{"formula": "stage-1 C₈Rb", "xc": "HSE06 + spin-orbit coupling", "undoped conductivity over relaxation time (a, 300 K) [×10¹⁸ per Ω m s]": 510, "undoped conductivity over relaxation time (a, 600 K) [×10¹⁸ per Ω m s]": 510, "undoped conductivity over relaxation time (a, 900 K) [×10¹⁸ per Ω m s]": 510, "undoped conductivity over relaxation time (b, 300 K) [×10¹⁸ per Ω m s]": 520, "undoped conductivity over relaxation time (b, 600 K) [×10¹⁸ per Ω m s]": 520, "undoped conductivity over relaxation time (b, 900 K) [×10¹⁸ per Ω m s]": 520}
{"formula": "tetragonal As₄Be₂SiSn", "sg": "I4̄", "xc": "HSE06 + spin-orbit coupling", "undoped conductivity over relaxation time (600 K) [×10¹⁸ per Ω m s]": 2.1e-05, "undoped conductivity over relaxation time (900 K) [×10¹⁸ per Ω m s]": 0.0023}
{"formula": "orthorhombic AlAuTe₂", "sg": "Ibam", "xc": "r2SCAN + spin-orbit coupling", "undoped conductivity over relaxation time (a, 600 K) [×10¹⁸ per Ω m s]": 0.00010, "undoped conductivity over relaxation time (a, 900 K) [×10¹⁸ per Ω m s]": 0.0053, "undoped conductivity over relaxation time (b, 600 K) [×10¹⁸ per Ω m s]": 9.6e-05, "undoped conductivity over relaxation time (b, 900 K) [×10¹⁸ per Ω m s]": 0.0047, "undoped conductivity over relaxation time (c, 600 K) [×10¹⁸ per Ω m s]": 0.00020, "undoped conductivity over relaxation time (c, 900 K) [×10¹⁸ per Ω m s]": 0.0098}
{"formula": "BiSnBS4", "sg": "P21", "xc": "r2SCAN + spin-orbit coupling", "undoped conductivity over relaxation time (900 K) [×10¹⁸ per Ω m s]": 0.0012}
{"formula": "rhombohedral AlGaP₂", "sg": "R3m", "xc": "r2SCAN + spin-orbit coupling", "undoped conductivity over relaxation time (900 K) [×10¹⁸ per Ω m s]": 0.00015}
{"formula": "Sc3OsC4", "sg": "C2/m", "xc": "r2SCAN + spin-orbit coupling", "remark": "The undoped crystal's own electrons and holes change the coefficient by 10 μV/K or more up to 10²¹ per cm³ at 300 K, up to 10²¹ at 600 K and up to 10²¹ at 900 K, and the second set's often at heavier doping and lower temperature too. Those values hang on the overlap, and on giving electrons and holes the same relaxation time. r2SCAN can close a real gap. HSE06 gives these bands no gap", "undoped conductivity over relaxation time (third, 300 K) [×10¹⁸ per Ω m s]": 59, "undoped conductivity over relaxation time (third, 600 K) [×10¹⁸ per Ω m s]": 61, "undoped conductivity over relaxation time (third, 900 K) [×10¹⁸ per Ω m s]": 64}
{"formula": "monoclinic As₃Ba", "sg": "C2/m", "xc": "r2SCAN + spin-orbit coupling", "remark": "The undoped crystal's own electrons and holes change the coefficient by 10 μV/K or more up to 10²⁰ per cm³ at 300 K, up to 10²⁰ at 600 K and up to 10²⁰ at 900 K, and the second set's often at heavier doping and lower temperature too. Those values, of which some even have their sign reversed, hang on the overlap, and on giving electrons and holes the same relaxation time. r2SCAN can close a real gap", "undoped conductivity over relaxation time (300 K) [×10¹⁸ per Ω m s]": 14, "undoped conductivity over relaxation time (600 K) [×10¹⁸ per Ω m s]": 17, "undoped conductivity over relaxation time (900 K) [×10¹⁸ per Ω m s]": 21}
{"formula": "Ca3Ga5", "sg": "Cmcm", "xc": "HSE06 + spin-orbit coupling", "undoped conductivity over relaxation time (a, 300 K) [×10¹⁸ per Ω m s]": 360, "undoped conductivity over relaxation time (a, 600 K) [×10¹⁸ per Ω m s]": 350, "undoped conductivity over relaxation time (a, 900 K) [×10¹⁸ per Ω m s]": 340, "undoped conductivity over relaxation time (b, 300 K) [×10¹⁸ per Ω m s]": 95, "undoped conductivity over relaxation time (b, 600 K) [×10¹⁸ per Ω m s]": 96, "undoped conductivity over relaxation time (b, 900 K) [×10¹⁸ per Ω m s]": 97}
{"formula": "monoclinic Cd₂SeTe₃Zn₂", "sg": "C2", "xc": "HSE06 + spin-orbit coupling", "undoped conductivity over relaxation time (best conducting, 900 K) [×10¹⁸ per Ω m s]": 0.00027, "undoped conductivity over relaxation time (second, 900 K) [×10¹⁸ per Ω m s]": 0.00026, "undoped conductivity over relaxation time (third, 900 K) [×10¹⁸ per Ω m s]": 0.00025}
{"formula": "tetragonal Ge₃Sr₅", "sg": "I4/mcm", "xc": "r2SCAN + spin-orbit coupling", "remark": "The undoped crystal's own electrons and holes change the coefficient by 10 μV/K or more up to 10²¹ per cm³ at 300 K, up to 10²¹ at 600 K and up to 10²¹ at 900 K, and the second set's often at heavier doping and lower temperature too. Those values, of which some even have their sign reversed, hang on the overlap, and on giving electrons and holes the same relaxation time. r2SCAN can close a real gap. HSE06 gives these bands no gap", "undoped conductivity over relaxation time (300 K) [×10¹⁸ per Ω m s]": 27, "undoped conductivity over relaxation time (600 K) [×10¹⁸ per Ω m s]": 29, "undoped conductivity over relaxation time (900 K) [×10¹⁸ per Ω m s]": 32}
{"formula": "monoclinic O₅V₂", "sg": "Cc", "xc": "r2SCAN + spin-orbit coupling", "undoped conductivity over relaxation time (900 K) [×10¹⁸ per Ω m s]": 7.3e-05}
{"formula": "monoclinic Sb₂Ta", "sg": "C2/m", "xc": "r2SCAN + spin-orbit coupling", "remark": "The undoped crystal's own electrons and holes change the coefficient by 10 μV/K or more up to 10²⁰ per cm³ at 300 K, up to 10²¹ at 600 K and up to 10²¹ at 900 K, and the second set's often at heavier doping and lower temperature too. Those values, of which some even have their sign reversed, hang on the overlap, and on giving electrons and holes the same relaxation time. HSE06 gives these bands no gap", "undoped conductivity over relaxation time (300 K) [×10¹⁸ per Ω m s]": 31, "undoped conductivity over relaxation time (600 K) [×10¹⁸ per Ω m s]": 36, "undoped conductivity over relaxation time (900 K) [×10¹⁸ per Ω m s]": 42}